Computed values

Within DFT (PBEsol), LiLa2Cu2 (space group No. 127) is found to have a unit-cell volume of 232.9 Å³ and a number of formula units Z of 2.
FeRuCuAl3 (space group No. 139) was studied in DFT (PBEsol), where its cell volume V equals 301.2 Å³ and its number of formula units Z equals 4.
yttrium disilicide (YSi2) (space group No. 225) was studied in HISS, where its conventional cell volume equals 282.9 Å³ and its number of atoms in the cell equals 12.
Within DFT (PBEsol), cubic cesium lead bromide (space group No. 221) is found to have a conventional cell volume of 202.3 Å³, a number of atoms in the cell of 5 and a volume per atom of 40.47 Å³.